DFT results

At the DFT-r2SCAN level, MgZnMn4S8 [C2/m, No. 12] shows a net magnetic moment μ of 0.0 μ_B/atom.

According to DFT-HSE06, the (011) face of alpha-Cu3V2O8 [P-1, No. 2] (outermost layer Cu, subsurface O, from the bulk band edges) has a conduction band minimum below the vacuum level of 4.3 eV.

At the DFT-r2SCAN level, Y4PdAl3 [P4/mmm, No. 123] shows an unscreened free-electron (Drude) plasma energy of 3.19 eV, a minimum principal-axis bare plasma energy ħω_p,min of 2.30 eV, a lowest plasmon frequency of 13.00 eV, a localized surface plasmon resonance quality factor −ε1/ε2 at 633 nm of 0.11, a solar absorptance αs (opaque) of 42 % and a luminous transmittance T_lum for a 10 nm thin film of 21 %.

At the DFT-PBEsol level, MgMo2Si2 [P4/mbm, No. 127] shows a formation energy per atom of -0.4 eV per atom.

According to DFT-r2SCAN, inverse spinel Mg2SnO4 [Imma, No. 74] (calculated at 300 K) has an ω at 50% κph accumulation of 75 cm^-1 and an ω at 90% κph accumulation of 215 cm^-1.

According to DFT-r2SCAN, Hg4OF6 [P63mc, No. 186] has a principal EFG component Vzz at the O site of 1.97 ×10²¹ V/m², an EFG asymmetry parameter η at the O site of 0.00, an absolute value of eQV_zz/h at the oxygen nucleus of 1.22 MHz and a highest-frequency O NQR line of 0.366 MHz.

At the r²SCAN+rVV10 level, Ca3Ga11 [Immm, No. 71] shows a bulk elastic modulus of 59 GPa.

At the HSE06+SOC level, conduction electrons in Hg2CdTe3 [Cc, No. 9] shows a maximum power factor divided by relaxation time at 600 K with a Seebeck coefficient magnitude of at least 100 μV/K of 1.7 ×10¹⁰ W/(m K² s) and a maximum power factor divided by relaxation time at 900 K with a Seebeck coefficient magnitude of at least 100 μV/K of 3.3 ×10¹⁰ W/(m K² s).

According to DFT-r2SCAN, Ni3MnS4 [P-43m] has an rms vibrational amplitude of nickel along a single axis at T = 298 K of 0.100 Å, an rms vibrational amplitude of manganese along a single axis at T = 298 K of 0.077 Å and an rms vibrational amplitude of sulfur along a single axis at T = 298 K of 0.094 Å.

At the DFT-r2SCAN level, Ti2Ni2Rh [P4/mbm, No. 127] shows a shear modulus of 62.6 GPa, a Young's modulus E of 170 GPa, a ν of 0.36, a mass density of 7.91 g/cm3, a bulk modulus of 195 GPa and an AU of 0.52.

At the DFT-r2SCAN level, Sc2Pt7Al12 [P-6] shows a plasma energy of 3.45 eV, a root mean square (RMS) electron velocity on the Fermi surface of 4.79 ×10⁵ m/s, a ρ·λ of 20.8 ×10⁻¹⁶ Ω m², a minimum plasma frequency of 2.68 eV, a maximum plasma frequency of 4.61 eV and a ρ × λ (best axis) of 12.5 ×10⁻¹⁶ Ω m².

According to r²SCAN+rVV10, amorphous Nb36Ti36Ta28 oxide (remark: a learned potential made the glass) has a harmonic specific heat at 100 K of 0.178 kJ/(kg K), a harmonic specific heat at 150 K of 0.270 kJ/(kg K), a harmonic specific heat at 200 K of 0.342 kJ/(kg K), a harmonic specific heat at 250 K of 0.397 kJ/(kg K), a harmonic specific heat at room temperature of 0.438 kJ/(kg K) and a harmonic specific heat at 400 K of 0.492 kJ/(kg K).

At the r²SCAN+U level, MgAlCrO4 spinel [Imma, No. 74] shows an absolute value of eQV_zz/h at the aluminum nucleus of 2.43 MHz, a highest-frequency Al NQR line of 0.657 MHz, a principal EFG component Vzz at the Cr site of -1.36 ×10²¹ V/m², an EFG asymmetry parameter η at the Cr site of 0.93, an absolute value of eQV_zz/h at the chromium nucleus of 4.95 MHz and a highest-frequency Cr NQR line of 2.81 MHz.

According to r²SCAN shifted to the HSE06 gap, Cu2GaAlSe4 [I-42m, No. 121] has an ordinary refractive index at 589 nm of 2.86 and a refractive index nc at 589 nm of 3.09.

According to r²SCAN+rVV10 with HSE06 band edges, I41md NbAs(103) on C2/c Ta2O5(110) (remark: this method failed a lab check: a barrier's change between two metals on one substrate) has a barrier height ΦBn of 1.77 eV and a barrier height ΦBp of 2.92 eV.

According to r²SCAN shifted to the HSE06 gap, LiHgZn2F8 [Cmmm, No. 65] has a static refractive index n(0) of 2.01, an optical dielectric constant of 4.05, a long-wavelength refractive-index anisotropy of 0.793, a refractive-index anisotropy at 589 nm of 2.282 and a direct absorption onset at α = 1 μm⁻¹ of 1.46 eV.